First-principles data

With PBE+D3(BJ), we obtain for a two-dimensional (2D) nanosheet of SnSSe [P3m1] (4L) an energy of cleavage of 0.33 J/m². With PET-OMat-S+D3(BJ) (machine-learned potential), we obtain for a two-dimensional (2D) nanosheet of ordered GaSe0.5S0.5 [R3m] (2L) an energy of cleavage of 0.31 J/m². With PET-OMAD-S+D3(BJ) (machine-learned potential), we obtain for a sheet of Zn2PBr [R3m] (3 layers) an energy of cleavage of 0.46 J/m². Calculations on a sheet of LiOH [P4/nmm] (1 layer) with LDA yield an energy of cleavage of 0.32 J/m². With PBE+D4, we obtain for a two-dimensional (2D) nanosheet of BiTeI [P3m1] (number of layers: 1) an energy of cleavage of 0.30 J/m². Calculations on a sheet of SnHfO3 [R-3] (2 layers) with rev-vdW-DF2 yield an energy of cleavage of 0.19 J/m². Calculations on a two-dimensional (2D) nanosheet of GeP [C2/m] (2L) with PBE+D3(BJ) yield an energy of cleavage of 0.56 J/m². With PBE+D3(BJ), we obtain for a two-dimensional (2D) nanosheet of Ta2PdSe6 [C2/m] (number of layers: 1) an energy of cleavage of 0.53 J/m². Calculations on a two-dimensional (2D) nanosheet of SnCuO2 [P4mm] (number of layers: 1) with PBE+D3(BJ) yield an energy of cleavage of 0.36 J/m². With PBE+D3(BJ), we obtain for a two-dimensional (2D) nanosheet of WSSe [Imm2] (2L) an energy of cleavage of 0.58 J/m². Calculations on a sheet of Bi2Sb4Te9 [C2/m] (2 layers) with PBE+D3(BJ) yield an energy of cleavage of 0.46 J/m². With r²SCAN+D3(BJ), we obtain for a two-dimensional (2D) nanosheet of ordered Hf0.5Zr0.5Se2 [C2/m] (2L) an energy of cleavage of 0.35 J/m². Calculations on a sheet of 4H-SnSe2 [P63mc] (2 layers) with CHGNet 0.3.0+D3(BJ) (machine-learned potential) yield an energy of cleavage of 0.40 J/m². With r²SCAN+D3(BJ), we obtain for a two-dimensional (2D) nanosheet of B4N3P [R-3m] (number of layers: 1) an energy of cleavage of 0.29 J/m². Calculations on a sheet of TiPI [P3m1] (3 layers) with PBE+D3(BJ) yield an energy of cleavage of 0.69 J/m². With rVV10, we obtain for a two-dimensional (2D) nanosheet of ordered W0.5Mo0.5O3 [Amm2] (number of layers: 1) an energy of cleavage of 0.44 J/m². Calculations on a two-dimensional (2D) nanosheet of monoclinic GaTe (number of layers: 1) with MACE-MPA-0+D3(BJ) (machine-learned potential) yield an energy of cleavage of 0.33 J/m². Calculations on a two-dimensional (2D) nanosheet of BiSbSeTe2 [Pm] (number of layers: 1) with PBE+D3(BJ) yield an energy of cleavage of 0.42 J/m². With PBE+D3(BJ), we obtain for a sheet of α-TiNI [Pmmn] (1 layer) an energy of cleavage of 0.32 J/m². With PBE+D3(BJ), we obtain for a two-dimensional (2D) nanosheet of ordered In0.5Ga0.5S0.5Se0.5 [P3m1] (2L) an energy of cleavage of 0.29 J/m². Calculations on a two-dimensional (2D) nanosheet of Bi2SSe2 [R-3m] (3L) with LDA yield an energy of cleavage of 0.27 J/m². With PBE+D3(BJ), we obtain for a sheet of TiPt2S2Se4 [Cm] (1 layer) an energy of cleavage of 0.53 J/m². Calculations on a sheet of HfSeTe [P3m1] (2 layers) with PBE+D3(BJ) yield an energy of cleavage of 0.48 J/m². With LDA, we obtain for a two-dimensional (2D) nanosheet of C [R-3m] (5L) an energy of cleavage of 0.19 J/m². Calculations on a sheet of Bi2OS2 [P4/nmm] (1 layer) with PBE+D3(BJ) yield an energy of cleavage of 0.71 J/m². With LDA, we obtain for a sheet of Mo2S3Se [Pm] (1 layer) an energy of cleavage of 0.34 J/m². With PET-OMAD-S+D3(BJ) (machine-learned potential), we obtain for a two-dimensional (2D) nanosheet of 2H-SnS2 [P-3m1] (2L) an energy of cleavage of 0.52 J/m². With PBE+D3(BJ), we obtain for a two-dimensional (2D) nanosheet of rhombohedral WS2 (2L) an energy of cleavage of 0.58 J/m². With PBE+D3(BJ), we obtain for a sheet of Sb4S3Se3 [P2/m] (1 layer) an energy of cleavage of 0.32 J/m². Calculations on a two-dimensional (2D) nanosheet of BiSb3Te6 [Pm] (2L) with PET-MAD-S 1.6+D3(BJ) (machine-learned potential) yield an energy of cleavage of 0.37 J/m². With PBE+D3(BJ), we obtain for a two-dimensional (2D) nanosheet of HfSnS2Se2 [P2/m] (3L) an energy of cleavage of 0.38 J/m². Calculations on a sheet of In2SeS [R3m] (3 layers) with PBE+D3(BJ) yield an energy of cleavage of 0.31 J/m².